Fr2EuP2O7 in No. 15
functional: r2SCAN shifted to the HSE06 gap
static refractive index n(0): 1.67
high-frequency dielectric constant: 2.79
refractive index at 589 nm: 1.69
Δn(λ → ∞): 0.022
Δn(589 nm): 0.021
photon energy at which the direct absorption coefficient reaches 1 μm⁻¹: 3.70 eV

K4As2O5 in No. 8
functional: r2SCAN shifted to the HSE06 gap
static refractive index n(0): 1.70
high-frequency dielectric constant: 2.89
refractive index at 589 nm: 1.74
Δn(λ → ∞): 0.068
Δn(589 nm): 0.082
reciprocal dispersive power: 28

SrMnCl4 in No. 141
functional: r2SCAN+U+rVV10 shifted to the HSE06 gap
static refractive index n(0): 1.66
high-frequency dielectric constant: 2.75
refractive index at 589 nm: 1.68
Δn(λ → ∞): 0.043
Δn(589 nm): 0.047
reciprocal dispersive power: 43

LiFeInF6 in No. 102
functional: r2SCAN+U shifted to the HSE06 gap
static refractive index n(0): 1.51
high-frequency dielectric constant: 2.27
refractive index at 589 nm: 1.52
Δn(λ → ∞): 0.024
Δn(589 nm): 0.027
reciprocal dispersive power: 57

Cu2CrSe4 in P-42m
functional: r2SCAN+rVV10 shifted to the HSE06 gap
static refractive index n(0): 3.19
high-frequency dielectric constant: 10.2
refractive index at 589 nm: 3.65
Δn(λ → ∞): 0.213
Δn(589 nm): 1.735
photon energy at which the direct absorption coefficient reaches 1 μm⁻¹: 1.44 eV

ReGaSi in P4/nmm
functional: r2SCAN shifted to the HSE06 gap
static refractive index n(0): 4.26
high-frequency dielectric constant: 18.2
refractive index at 589 nm: 4.97
Δn(λ → ∞): 0.298
Δn(589 nm): 1.454
photon energy at which the direct absorption coefficient reaches 1 μm⁻¹: 1.32 eV

BaMn2V2O8 in No. 148
functional: r2SCAN+U shifted to the HSE06 gap
static refractive index n(0): 2.11
high-frequency dielectric constant: 4.44
refractive index at 589 nm: 2.20
Δn(λ → ∞): 0.005
Δn(589 nm): 0.014
reciprocal dispersive power: 16

CaCo3(P2O7)2 in No. 14
functional: r2SCAN+U shifted to the HSE06 gap
static refractive index n(0): 1.70
high-frequency dielectric constant: 2.89
refractive index at 589 nm: 1.72
Δn(λ → ∞): 0.018
Δn(589 nm): 0.019
reciprocal dispersive power: 63

C18H14N2O3 in No. 2
functional: r2SCAN+rVV10 shifted to the HSE06 gap
static refractive index n(0): 1.90
high-frequency dielectric constant: 3.61
refractive index at 589 nm: 2.00
Δn(λ → ∞): 0.631
Δn(589 nm): 0.780
reciprocal dispersive power: 10

KRuTeO6 in No. 149
functional: r2SCAN shifted to the HSE06 gap
static refractive index n(0): 2.05
high-frequency dielectric constant: 4.19
refractive index at 589 nm: 2.19
Δn(λ → ∞): 0.285
Δn(589 nm): 0.429
photon energy at which the direct absorption coefficient reaches 1 μm⁻¹: 2.43 eV

MnCrV4O12 in No. 1
functional: r2SCAN+U shifted to the HSE06 gap
static refractive index n(0): 2.26
high-frequency dielectric constant: 5.12
refractive index at 589 nm: 2.38
Δn(λ → ∞): 0.206
Δn(589 nm): 0.336
photon energy at which the direct absorption coefficient reaches 1 μm⁻¹: 1.53 eV

Rb2LiAlBi2 in No. 72
functional: r2SCAN+rVV10 shifted to the HSE06 gap
static refractive index n(0): 2.98
high-frequency dielectric constant: 8.88
refractive index at 589 nm: 3.65
Δn(λ → ∞): 0.249
Δn(589 nm): 0.311
photon energy at which the direct absorption coefficient reaches 1 μm⁻¹: 1.30 eV

Pb2(PO4)I in No. 14
functional: r2SCAN shifted to the HSE06 gap
static refractive index n(0): 2.10
high-frequency dielectric constant: 4.43
refractive index at 589 nm: 2.19
Δn(λ → ∞): 0.102
Δn(589 nm): 0.128
reciprocal dispersive power: 18

RbTiF4 in No. 63
functional: r2SCAN+U shifted to the HSE06 gap
static refractive index n(0): 1.46
high-frequency dielectric constant: 2.14
refractive index at 589 nm: 1.47
Δn(λ → ∞): 0.044
Δn(589 nm): 0.046
reciprocal dispersive power: 65

V5S8 in No. 12
functional: r2SCAN shifted to the HSE06 gap
static refractive index n(0): 3.76
high-frequency dielectric constant: 14.1
refractive index at 589 nm: 3.65
Δn(λ → ∞): 0.646
Δn(589 nm): 0.903
photon energy at which the direct absorption coefficient reaches 1 μm⁻¹: 1.14 eV

EuScSi2O7 in No. 5
functional: r2SCAN shifted to the HSE06 gap
static refractive index n(0): 1.74
high-frequency dielectric constant: 3.04
refractive index at 589 nm: 1.77
Δn(λ → ∞): 0.075
Δn(589 nm): 0.087
reciprocal dispersive power: 29